Calculations on rock-salt LuS [Fm-3m] with r2SCAN yield a cell volume (Z = 4) of 154.1 Å³ and a volume per atom of 19.26 Å³. With WC, we obtain for monoclinic titanium monoxide a cell volume of 210.7 Å³ and a number of formula units Z of 10. Calculations on Sn3Ge3SeS3Te2 [#1] with PBEsol yield a cell volume (Z = 1) of 291.3 Å³ and a volume per atom of 24.27 Å³. Calculations on Au2Ni3Sn2 [#8] with PBE yield a cell volume (14 atoms) of 237.7 Å³. With r2SCAN, we obtain for iron diantimonide [#58] a cell volume (6 atoms) of 126.8 Å³. With PBEsol, we obtain for RbAuO [#139] a cell volume of 565.1 Å³, a number of atoms in the cell of 24 and a volume per atom of 23.54 Å³. With MACE-MPA-0 (machine-learned potential), we obtain for Ta4Mo3Pt [#47] a cell volume (8 atoms) of 134.9 Å³. With r2SCAN, we obtain for Fe2Pd5Pt2 [#12] a cell volume of 261.9 Å³ and a number of formula units Z of 2. With r2SCAN+rVV10, we obtain for CuHgI3 [#12] a cell volume (Z = 4) of 716.8 Å³. With PBE+D3(BJ), we obtain for Re2SSe3 [#156] a cell volume of 109.9 Å³, a number of formula units Z of 1 and a volume per atom of 18.32 Å³. With r2SCAN, we obtain for FeS [P-6m2] (remark: not the ground state; doubtful) a cell volume of 30.44 Å³ and a number of atoms in the cell of 2. With LDA, we obtain for VWPt6 [P-6m2] a cell volume (Z = 1) of 116.6 Å³. With PET-MAD-S 1.6 (machine-learned potential), we obtain for BeCdSe2 [#31] a cell volume of 178.0 Å³ and a number of atoms in the cell of 8. Calculations on SrCu2GeS4 [I222] with r2SCAN yield a cell volume of 336.6 Å³, a number of atoms in the cell of 16 and a volume per atom of 21.04 Å³. Calculations on V2NbMo2C5 [#139] with PET-MAD-S 1.6 (machine-learned potential) yield a cell volume of 201.6 Å³ and a number of formula units Z of 2. With PBE0, we obtain for RbF3 [R-3m] a cell volume (hexagonal axes) of 298.7 Å³ and a number of atoms in the cell of 12.